DFT results

| Formula | Symmetry | Case | experiment | Functional | Remark | Result |
|---|---|---|---|---|---|---|
| cubic GaP(110) on top of spinel Co$_{3}$O$_{4}$(110) | - | - | - | r2SCAN+rVV10 | - | work of separation 1.85 J/m²; shortest distance across 1.93 Å; interface dipole -0.36 eV |
| Ba$_{2}$ThZr$_{4}$N$_{8}$ (barium thorium zirconium nitride) | #139 | - | - | r2SCAN | - | net moment 0.00 μB/atom |
| Fe$_{2}$V$_{3}$SbP$_{6}$O$_{24}$ | #1 | - | - | r2SCAN+U | - | volume 12.3 Å³/atom |
| V$_{2}$MoO$_{8}$ (vanadium molybdenum oxide) | #12 | (201) slab, half a plane of MoO termination above O, from the bulk band edges | - | HSE06 | - | surface ionization energy 7.47 eV |
| CuZn2CoS4 | I-42m | - | - | r2SCAN | - | largest atomic moment 2.10 μB; magnetisation 0.16 T; size of the spin polarisation at Fermi level 74 %; lead of parallel spins over the best other order 13 meV per magnetic atom |
| SnSrSeS | #25 | electrons | - | HSE06+SOC | - | Seebeck coefficient at 900 K (doping 1e+18 per cm³) -93 μV/K; Seebeck coefficient at 900 K (doping 1e+19 per cm³) -276 μV/K; Seebeck coefficient at 900 K (doping 1e+20 per cm³) -132 μV/K |
| HgCd$_{2}$ZnS$_{3}$Se | #6 | - | - | SevenNet-l3i5 (machine-learned potential) | - | transverse speed of sound in a polycrystal 1.714 km/s; elastic Debye temperature 194.7 K |
| Fe-Co-Rh compound Fe$_{2}$Co$_{8}$Rh | #12 | - | - | r2SCAN | - | electrons per atom (filled shells, Fe 3d) 6.7; band centre from the Fermi level (filled shells, Fe 3d) -2.96 eV; electrons per atom (filled shells, Co 3d) 7.7; band centre from the Fermi level (filled shells, Co 3d) -2.80 eV; electrons per atom (filled shells, Rh 4d) 8.4; band centre from the Fermi level (filled shells, Rh 4d) -3.38 eV |
| face-centered tetragonal In | - | - | C11 44.5 GPa (single crystal, 293 K), C12 39.5 GPa (single crystal, 293 K), C13 41.5 GPa (tetragonal, single crystal), C33 44.6 GPa (tetragonal, In type), C44 6.52 GPa (tetragonal, single crystal), C66 12.2 GPa (single crystal, 293 K) | PBE+D3 | in the listed cell's axes, as a mean over any domains of the calculated Fm-3m structure; from a calculation that gave no moduli | elastic constant C11 50.5 GPa; elastic constant C12 33.7 GPa; elastic constant C13 42.8 GPa; elastic constant C33 41.4 GPa; elastic constant C44 8.4 GPa; elastic constant C66 -0.7 GPa |
| Sr3Al2P4 | C2/c | (001) surface, ending in half a plane of Sr over AlP, from the bulk band edges | - | HSE06 | - | surface ionization energy 3.89 eV |
| MgKSbBr$_{2}$Cl$_{4}$ | #5 | - | - | M05 | - | theoretical band gap 5.05 eV |
| Sr$_{3}$Mg$_{2}$Cu$_{2}$As$_{4}$ (strontium magnesium copper arsenide) | #164 | C atom occupying an As lattice site, Wyckoff 2d, x = 1/3, y = 2/3, z = 0.61 | - | DD-RSH-CAM | - | transition level above valence band (0/-1) 0.02 eV; transition level below conduction band (0/-1) 1.12 eV |
| Sr3GeO5 | P4/ncc | - | - | r2SCAN | - | nearest neighbours (Ge–O) 1.76 Å; nearest neighbours (Sr–O) 2.44 Å |
| CuMgS$_{2}$O$_{8}$ | #14 | - | - | r2SCAN | - | mean on site force constant (Cu) 201 N/m; mean on site force constant (Mg) 158 N/m; mean on site force constant (S) 1245 N/m; mean on site force constant (O) 382 N/m |
| AuCl$_{2}$K | C2/m | (100) surface, 12.2 Å thick film | - | PBEsol | - | mean distance to the nearest neighbour 2.461 Å; shortest distance between two atoms 2.249 Å |
| C$_{2}$H$_{6}$N$_{4}$S | #2 | - | - | r2SCAN+rVV10 shifted to the HSE06 gap | - | refractive index at 589 nm (at 22° from b) 1.68; refractive index at 589 nm (at 15° from c) 1.73; refractive index at 589 nm (at 37° from a) 1.87 |
| Rh2AuSn4 | C2/m | (100) surface | - | r2SCAN | - | surface energy 0.99 J/m2 |
| Pd$_{2}$SrSiP | #107 | in the SrPd$_{2}$GeP lattice | - | r2SCAN | - | density of states within about 0.2 eV of the Fermi level 0.419 states/eV per atom |
| SrCa$_{2}$PdO$_{5}$ (strontium calcium palladium oxide) | #71 | - | - | r2SCAN | - | mean Bader charge (Sr) 1.63 e; mean Bader charge (Ca) 1.56 e; mean Bader charge (Pd) 1.49 e; mean Bader charge (O) -1.25 e |
| Sr4FeSbO8 | Cmmm | (110) surface, ending in half a plane of Fe over Sr, from the bulk band edges | - | r2SCAN+U | - | surface electron affinity 1.25 eV |
| PbZrO$_{3}$ (lead zirconium oxide) | #55 | - | - | r2SCAN | - | mean Bader charge (Pb) 1.37 e; mean Bader charge (Zr) 2.67 e; mean Bader charge (O) -1.35 e |
| Hf-Zr-Zn-Ga compound Hf$_{3}$ZrZnGa$_{11}$ | #99 | - | - | r2SCAN | - | electrons per atom (filled shells, Ga 4s) 1.0; band centre from the Fermi level (filled shells, Ga 4s) -6.70 eV; electrons per atom (filled shells, Ga 4p) 2.1; band centre from the Fermi level (filled shells, Ga 4p) -4.00 eV |
| BiIn$_{3}$Te$_{6}$ (bismuth indium telluride) | #11 | - | - | r2SCAN+rVV10 | - | elastic constant (C44) 17.2 GPa; elastic constant (C55) 7.1 GPa; elastic constant (C66) 5.7 GPa; elastic constant (C15) -4.7 GPa; elastic constant (C25) -0.5 GPa; elastic constant (C35) -0.7 GPa |
| Sr2Ti2O5 | Cc | - | - | r2SCAN+U | - | volume 14.2 Å³/atom |